Simulation summary

tetragonal CuMoTi2 (P4/mmm) (lattice fixed to that of Ti2MoAl) was studied in r2SCAN meta-GGA, where its phonon-limited in-plane resistivity ρ_ab at 300 K equals 39.75 uOhm cm, its phonon-limited resistivity along the c axis at 300 K equals 33.92 uOhm cm, its electron-phonon coupling strength λ equals 0.701 and its mean free path of electrons at 300 K equals 2.817 nm.
rhombohedral SnAu2Sr (R-3m) was studied in r2SCAN meta-GGA, where its phonon-limited in-plane resistivity ρ_ab at 300 K equals 17.13 uOhm cm, its phonon-limited resistivity along the c axis at 300 K equals 194.6 uOhm cm, its electron-phonon coupling strength λ equals 0.772 and its mean free path of electrons at 300 K equals 6.559 nm.
tetragonal Cu2AuSiS4 (I-42m) was studied in r2SCAN meta-GGA, where its phonon-limited in-plane resistivity ρ_ab at 300 K equals 111.2 uOhm cm, its phonon-limited resistivity along the c axis at 300 K equals 174.5 uOhm cm, its electron-phonon coupling strength λ equals 0.516 and its mean free path of electrons at 300 K equals 2.074 nm.
tetragonal AgWTaTi (P4mm) (lattice fixed to that of TiTaWRu) was studied in r2SCAN meta-GGA, where its phonon-limited in-plane resistivity ρ_ab at 300 K equals 36.84 uOhm cm, its phonon-limited resistivity along the c axis at 300 K equals 26.52 uOhm cm, its electron-phonon coupling strength λ equals 0.798 and its mean free path of electrons at 300 K equals 3.071 nm.
Y5Zn (P4/mmm) was studied in r2SCAN meta-GGA, where its phonon-limited in-plane resistivity ρ_ab at 300 K equals 84.91 uOhm cm, its phonon-limited resistivity along the c axis at 300 K equals 160.8 uOhm cm, its electron-phonon coupling strength λ equals 0.622 and its mean free path of electrons at 300 K equals 1.994 nm.
BaIrRhP2 (I-4m2) was studied in r2SCAN meta-GGA, where its phonon-limited in-plane resistivity ρ_ab at 300 K equals 33.10 uOhm cm, its phonon-limited resistivity along the c axis at 300 K equals 41.26 uOhm cm, its electron-phonon coupling strength λ equals 0.542 and its mean free path of electrons at 300 K equals 4.669 nm.